DFT results

| formula | space group | system | method | remark | result |
|---|---|---|---|---|---|
| Cr2 Li1 O4 | Pmc21 | - | r²SCAN+U | - | largest atomic moment 2.22 μB; magnetisation 0.88 T; lead of parallel spins over the best other order 25.6 meV per magnetic atom |
| Fe2 La1 Si2 | I4/mmm | double counting: fixed, kelvin: 600 | PBEsol+DMFT at 600 K with a fixed double counting, paramagnetic | - | paramagnet's gap by DMFT 0.0 eV; mass enhancement by DMFT 1.8; electronic heat capacity coefficient γ by DMFT, per formula unit 22.1 mJ/(mol K²); lasting local moment by DMFT 0.8 μB; instantaneous local moment by DMFT 1.93 μB |
| Cd3 Hg2 Te7 Zn2 | R3m | Sb_Te (site 3 of 7), 14.3% Sb | PBE+D3 | doubtful | net spin moment of the cell 0.108 μB; largest spin moment on one atom 0.073 μB |
| cubic Na2S | - | -3% biaxial strain in the (110) plane | DFT (LDA) | - | energy relative to the unstrained cell 8.884 meV/atom; mean in-plane stress, positive in tension -2.193 GPa |